DFT results

We ran r2SCAN on triclinic Sr20Ta8O39 (space group P1, no. 1) and found that its density of states at the Fermi level with spin-orbit coupling is 0.06 per eV per atom.
We ran r²SCAN+rVV10 on orthorhombic Y4AlTe3 (space group Cmmm, no. 65) and found that its density of states at the Fermi level with spin-orbit coupling is 0.43 per eV per atom.
When Ca2Pt3Al5 (space group Cmc21) is calculated with r2SCAN, the density of states at the Fermi level with spin-orbit coupling is 0.44 per eV per atom and the atomisation energy per atom including spin-orbit effects is 4.67 eV per atom.
When Ta6NbW (space group Cmmm) is calculated with r2SCAN, the density of states at the Fermi level with spin-orbit coupling is 1.18 per eV per atom and the atomisation energy per atom including spin-orbit effects is 7.40 eV per atom.
We ran r²SCAN+U on Li4Cu3AcF12 (space group Im-3) and found that its density of states at the Fermi level with spin-orbit coupling is 0.76 per eV per atom.
We ran r2SCAN on tetragonal HfPd6Al (space group P4/mmm, no. 123) and found that its density of states at the Fermi level with spin-orbit coupling is 0.30 per eV per atom.
When CuTe2 (space group Pa-3) is calculated with r2SCAN, the density of states at the Fermi level with spin-orbit coupling is 0.60 per eV per atom.
We ran r²SCAN+rVV10 on Ag5MnTe6 (space group C2/m) and found that its density of states at the Fermi level with spin-orbit coupling is 0.48 per eV per atom.
When cubic Ti6PdPt (space group Pm-3, no. 200) is calculated with r2SCAN, the density of states at the Fermi level with spin-orbit coupling is 0.80 per eV per atom.
We ran r2SCAN on HfTi2C2 (space group R-3m) and found that its density of states at the Fermi level with spin-orbit coupling is 0.56 per eV per atom and its atomisation energy per atom including spin-orbit effects is 6.95 eV per atom.
We ran r2SCAN on tetragonal Y2IrZnC (space group P4/mmm, no. 123) and found that its density of states at the Fermi level with spin-orbit coupling is 0.55 per eV per atom and its atomisation energy per atom including spin-orbit effects is 5.32 eV per atom.
We ran r²SCAN+rVV10 on tetragonal LaSnBi2 (space group P4/mmm, no. 123) and found that its density of states at the Fermi level with spin-orbit coupling is 0.58 per eV per atom.